crystal & space group & case & theory & remark & result \\
\hline
Mg$_{2}$FeWO$_{6}$ & P1 & - & HSE06 hybrid DFT & - & computed energy gap 2.25 eV \\
anticotunnite Cs$_{2}$S & - & hole transport & r2SCAN + spin-orbit coupling & - & Seebeck coefficient at 600 K and a carrier concentration of 1e+18 cm⁻³ 766 uV/K; Seebeck coefficient at 600 K and a carrier concentration of 1e+19 cm⁻³ 567 uV/K; Seebeck coefficient at 600 K and a carrier concentration of 1e+20 cm⁻³ 370 uV/K; Seebeck coefficient at 600 K and a carrier concentration of 1e+21 cm⁻³ 180 uV/K \\
Ca$_{3}$Ge$_{2}$P$_{4}$ & P2$_{1}$/c & hole transport & r2SCAN + spin-orbit coupling & The undoped crystal's own electrons and holes change the coefficient by 10 μV/K or more up to 10¹⁸ per cm³ at 900 K, and the second set's often at heavier doping and lower temperature too. Those values hang on the gap, and on giving electrons and holes the same relaxation time. r2SCAN usually makes a gap too narrow. HSE06 gives these bands a gap of 1.37 eV & Seebeck coefficient at 300 K and a carrier concentration of 1e+18 cm⁻³ 446 uV/K; Seebeck coefficient at 300 K and a carrier concentration of 1e+19 cm⁻³ 252 uV/K; Seebeck coefficient at 300 K and a carrier concentration of 1e+20 cm⁻³ 90 uV/K; Seebeck coefficient at 300 K and a carrier concentration of 1e+21 cm⁻³ 42 uV/K \\
Ga2Hf5N3 & R-3m & compare: mixture & DFT-LDA & - & V$_{LDA}$ 14.00 Å³ per atom; E$_{form}$ calculated within the LDA -1.486 eV per atom \\
Gd$_{3}$CdAlS$_{7}$ & P6$_{3}$ & - & HSE06 hybrid DFT & - & computed energy gap 3.31 eV \\
NiAl$_{3}$ & Pmmm & under biaxial strain of +1.6% in the (001) plane & DFT (PBEsol) & - & frequency of the lowest Γ-point optical mode (negative values denote imaginary frequencies) 147.2 cm^-1 \\
YNi$_{2}$Si & Pnma & V$_\text{Ni}^{×}$ center, Ni-rich conditions & r2SCAN meta-GGA & - & formation energy before relaxation 1.46 eV; total moment difference (final − initial) 0.0 μ_B \\
C$_{11}$H$_{9}$Cl$_{2}$N$_{3}$O$_{4}$ & P$\bar{1}$ & - & HSE06 hybrid DFT & - & computed E$_{g}$ (direct) 2.06 eV; computed fundamental gap including spin–orbit effects 2.06 eV \\
CoInSn & P4/nbm & 2:2 superlattice & HISS & - & computed energy gap 0.00 eV \\
Ag$_{2}$BeSnS$_{4}$ & I$\bar{4}$ & hole transport & HSE06 + spin-orbit coupling & - & Seebeck coefficient at 900 K and a carrier concentration of 1e+18 cm⁻³ 797 uV/K; Seebeck coefficient at 900 K and a carrier concentration of 1e+19 cm⁻³ 598 uV/K; Seebeck coefficient at 900 K and a carrier concentration of 1e+20 cm⁻³ 400 uV/K; Seebeck coefficient at 900 K and a carrier concentration of 1e+21 cm⁻³ 204 uV/K \\
ordered ZnS$_{0.5}$Se$_{0.5}$ & R3m & - & Stillinger-Weber (force field) & - & relative total energy (Cm phase taken as zero) 1.43 meV per atom \\
NaCl-type NdSb(100)/tetragonal BPO$_{4}$(100) interface & - & - & r2SCAN+rVV10 with HSE06 band edges & this method failed a lab check: a barrier's change between two metals on one substrate; 4f levels left out & n-type SBH 1.14 eV; p-type SBH 8.49 eV \\